According to r²SCAN, CaBi2HfO6 in R3 has a lattice constant a of 5.902 Å, a lattice constant c of 14.81 Å, a density of 8.166 g/cm³ and a mean distance to the nearest neighbour of 2.150 Å.
According to HSE, a Te-on-Sb substitution in Mg2SrSb2 in P-3m1, No. 164 has a transition level above valence band (+1/0) of 1.48 eV and a transition level below conduction band (+1/0) of 0.02 eV.
According to GGA-PBEsol, Co3U2Si in P6_3/mmc, No. 194 (biaxially strained by +1.2% in the (0001) plane) has a magnetic moment of 0.12 μB per atom.
At the r²SCAN level, a dilute Si solute in Ta5N6 in P63/mcm (remark: it replaces Ta) shows a heat of solution at saturation of 1.95 eV and a change of volume of -4.9 Å³ per solute atom.
According to r2SCAN+rVV10 with HSE06 band edges, a P-on-Si substitution in Ac3Si2S8I in C2/c, No. 15 (remark: further charges may be stable) has an emission width at 300 K (hole capture at charge -1) of 0.61 eV.
At the r²SCAN level, Ca2TiO(PO4)2 in Cc (remark: signs depend on the cell's orientation) shows an electrons' part of the Pockels coefficient (r33) of -2.28 pm/V, an electrons' part of the Pockels coefficient (r13) of -0.96 pm/V, an electrons' part of the Pockels coefficient (r53) of -0.91 pm/V, an electrons' part of the Pockels coefficient (r11) of -1.40 pm/V, an electrons' part of the Pockels coefficient (r31) of -0.95 pm/V and an electrons' part of the Pockels coefficient (r51) of -0.93 pm/V.
According to r2SCAN+rVV10, NbAgS2 in P6_3/mmc, No. 194 has a volume of 18.9 Å³ per atom.
According to DFT-LDA, InScO2 in R-3m has a lowest optical phonon at the zone centre (negative if imaginary) of 95.69 cm⁻¹.
At the r2SCAN+U level, RuNiCa2O6 in C2/m, No. 12 (remark: has imaginary modes; without LO-TO splitting) shows a highest zone-center phonon of 707 cm⁻¹.
At the r²SCAN level, Si0.35B0.34Al0.31O0.96N0.47 glass (remark: a learned potential made the glass) shows a static dielectric constant of 6.397.
According to HSE06+SOC, electrons as charge carriers in half-Heusler RuTaSb has a Seebeck coefficient at 300 K (doping 1e+18 per cm³) of -449 μV/K, a Seebeck coefficient at 300 K (doping 1e+19 per cm³) of -255 μV/K, a Seebeck coefficient at 300 K (doping 1e+20 per cm³) of -94 μV/K and a Seebeck coefficient at 300 K (doping 1e+21 per cm³) of -44 μV/K.
According to r²SCAN, Ti2MnLi2S6 in C2/m, No. 12 has a site moments (Mn) of 4.16 μB and a site moments (Ti) of 0.16 μB.
At the r²SCAN level, In2Ir4EuGe4 in I-42m, No. 121 shows an electrons per atom (filled shells, In 5s) of 1.2, a band centre from the valence band top (filled shells, In 5s) of -5.78 eV, an electrons per atom (filled shells, In 5p) of 1.8, a band centre from the valence band top (filled shells, In 5p) of -4.00 eV, an electrons per atom (filled shells, Ge 4s) of 1.4 and a band centre from the valence band top (filled shells, Ge 4s) of -9.24 eV.
According to r²SCAN, Se on Si's site next to interstitial H in diamond cubic Si in Fd-3m has a transition level above valence band (+1/0) of 0.76 eV.
At the r2SCAN+rVV10 level, Bi3Y4P in Cmmm, No. 65 shows an interband ε2 (0.5 eV) of 6.7, an interband ε2 (0.75 eV) of 3.6, an interband ε2 (1 eV) of 12, an interband ε2 (1.25 eV) of 15, an interband ε2 (1.5 eV) of 13 and an interband ε2 (2 eV) of 11.
At the r2SCAN+rVV10 with HSE06 band edges level, Fd-3m LaRu2(100) on P-421m BaTe3(001) (remark: this method failed a lab check: a barrier's change between two metals on one substrate) shows an electron barrier of 0.46 eV and a hole barrier of 0.92 eV.